Computed values

Crystal & Symmetry & Method & Result \\
\hline
Ag2HgBr3Cl & Cm & r2SCAN+rVV10 & Cl 3p PDOS per atom integrated over occupied states 5.6; Cl 3p-band center vs. VBM (occupied states) -2.84 eV \\
rubidium lead uranium sulfide (Rb₃Pb₂US₆) & C2/m, no. 12 & r2SCAN+rVV10 & U 5f PDOS per atom integrated over occupied states 2.8; U 5f-band center vs. VBM (occupied states) -0.76 eV; S 3p PDOS per atom integrated over occupied states 4.7; S 3p-band center vs. VBM (occupied states) -1.81 eV \\
C15H18N2O2S & P-1 & r2SCAN+rVV10 & C 2p PDOS per atom integrated over occupied states 2.8; C 2p-band center vs. VBM (occupied states) -5.08 eV; H 1s PDOS per atom integrated over occupied states 0.7; H 1s-band center vs. VBM (occupied states) -5.65 eV; O 2p PDOS per atom integrated over occupied states 4.5; O 2p-band center vs. VBM (occupied states) -4.26 eV \\
nickel iron chromium oxide (NiFeCrO₄) & P4₁22, no. 91 & r2SCAN+U & O 2p PDOS per atom integrated over occupied states 5.1; O 2p-band center vs. VBM (occupied states) -3.57 eV \\
Sc-Ni-Ir-Cu compound Sc₄Ni₂IrCu & R-3m, no. 166 & r2SCAN meta-GGA & Cu 3d PDOS per atom integrated over occupied states 9.7; band center ε_3d − EF of occupied Cu states -3.43 eV \\
thallium protactinium plutonium telluride (Tl₃PaPu₂Te₆) & C2/m, no. 12 & r2SCAN+rVV10 & Pu 6d PDOS per atom integrated over occupied states 1.9; Pu 5f PDOS per atom integrated over occupied states 5.5; band center ε_5f − EF of occupied Pu states -0.91 eV; Te 5s PDOS per atom integrated over occupied states 1.6; band center ε_5s − EF of occupied Te states -11.44 eV; Te 5p PDOS per atom integrated over occupied states 4.3 \\
C₁₃H₁₃NOS & P2₁, no. 4 & r2SCAN+rVV10 & N 2p PDOS per atom integrated over occupied states 3.3; N 2p-band center vs. VBM (occupied states) -6.48 eV; S 3p PDOS per atom integrated over occupied states 4.0; S 3p-band center vs. VBM (occupied states) -3.27 eV \\
Ag₂HgGeTe₄ & I-4, no. 82 & r2SCAN+rVV10 & Ge 4p PDOS per atom integrated over occupied states 2.4; Te 5s PDOS per atom integrated over occupied states 1.8; Te 5s-band center vs. VBM (occupied states) -11.42 eV; Te 5p PDOS per atom integrated over occupied states 4.5; Te 5p-band center vs. VBM (occupied states) -2.76 eV \\